1. Ag3GeF6 (Pnnm): DFT (r2SCAN) magnetic moment per atom 0.00 Bohr magnetons per atom
2. Pd5As3 (Cmc21): r2SCAN+rVV10 magnetic moment per atom 0.00 Bohr magnetons per atom
3. KMgCo2Cl8 (P-1): r2SCAN+U+rVV10 magnetic moment per atom 0.00 Bohr magnetons per atom
4. CeP5 (P21/m): DFT (r2SCAN) magnetic moment per atom 0.00 Bohr magnetons per atom
5. ZrIr (Cmcm): DFT (r2SCAN) magnetic moment per atom 0.00 Bohr magnetons per atom
6. FeNi2Ge (Fm-3m): DFT (LDA) magnetic moment per atom 0.71 Bohr magnetons per atom
7. Zr2Ti5Co2Ni (P4/mbm): DFT (r2SCAN) magnetic moment per atom 0.15 Bohr magnetons per atom
8. Sr2MgMn2P2O2 (I-4m2): DFT (r2SCAN) magnetic moment per atom 0.00 Bohr magnetons per atom
9. Sc2V2O7 (C2/m), (010) slab, 13.3 Å thick: DFT (r2SCAN) magnetic moment per atom 0.18 Bohr magnetons per atom
10. Cu2BeSnTe4 (Pmn21): r2SCAN+rVV10 magnetic moment per atom 0.00 Bohr magnetons per atom
11. TaNiP (P-6m2), at the lattice parameters of HfNiP: rSCAN magnetic moment per atom 0.00 Bohr magnetons per atom
12. Ti3Ir (Immm): DFT (r2SCAN) magnetic moment per atom 0.00 Bohr magnetons per atom
13. Ni2O(SO4) (C2/m): r2SCAN+U magnetic moment per atom 0.00 Bohr magnetons per atom
14. Ti3RhCo2 (P4/mmm): DFT (PBEsol) (remark: doubtful) magnetic moment per atom 0.16 Bohr magnetons per atom
15. Y2Ni15Zn2 (R-3m): DFT (r2SCAN) magnetic moment per atom 0.30 Bohr magnetons per atom
16. Bi2NiO6 (P42/mnm): r2SCAN+U magnetic moment per atom 0.00 Bohr magnetons per atom
17. Fe4SiGe3 (R3): hybrid DFT (HSE06) magnetic moment per atom 1.07 Bohr magnetons per atom
18. Cs2RbAg2F7 (I4/mmm): DFT (r2SCAN) magnetic moment per atom 0.00 Bohr magnetons per atom
19. MoTiSe2Te2 (P2/m), at the lattice parameters of HfTiSe2Te2: rVV10 magnetic moment per atom 0.34 Bohr magnetons per atom
20. Gd6IrCl11 (C2/m): r2SCAN+rVV10 magnetic moment per atom 0.00 Bohr magnetons per atom
21. Fe6Co2MnNi (P4mm), P4mm ordering, 0% unlike pairs: DFT (r2SCAN) magnetic moment per atom 2.48 Bohr magnetons per atom
22. fcc Nd (Fm-3m): r2SCAN+rVV10 (remark: 4f moments left out) magnetic moment per atom 0.00 Bohr magnetons per atom
23. Ho2ScHfRe4Os4 (P3m1): DFT (r2SCAN) (remark: 4f moments left out) magnetic moment per atom 0.00 Bohr magnetons per atom
24. PtSbTe (Pbca): r2SCAN+rVV10 magnetic moment per atom 0.00 Bohr magnetons per atom
25. ScRh2Sn (I4/mmm): DFT (r2SCAN) magnetic moment per atom 0.00 Bohr magnetons per atom
26. Hf2ZrTaCo8 (R3m): DFT (r2SCAN) magnetic moment per atom 0.75 Bohr magnetons per atom
27. CuF3 (copper(III) fluoride) (C2/m): DFT (LDA) (remark: doubtful: a missing or small moment may come from starting with too little spin, or none) magnetic moment per atom 0.00 Bohr magnetons per atom
28. Cs6MgTl6Sn6 (R-3): DFT (r2SCAN) magnetic moment per atom 0.00 Bohr magnetons per atom
29. LaCrAs2 (R-3m), (11-20) slab, 8.0 Å thick: HSEsol magnetic moment per atom 0.76 Bohr magnetons per atom
30. MoBiO4 (Pnc2): DFT (r2SCAN) magnetic moment per atom 0.17 Bohr magnetons per atom
31. LaSc3 (Imm2): DFT (r2SCAN) magnetic moment per atom 0.16 Bohr magnetons per atom
32. Nb6CoSn2 (P-62m): DFT (r2SCAN) magnetic moment per atom 0.00 Bohr magnetons per atom